First-principles data

With DFT (r2SCAN), we obtain for the La-Rh-Pd-Sn compound LaRhPdSn₂ in P4/nmm a conventional cell volume (Z = 2) of 222.2 Å³. With DFT (r2SCAN), we obtain for mixed-valence perovskite CsAuBr₃ a conventional cell volume (20 atoms) of 698.6 Å³ and a volume per atom of 34.93 Å³.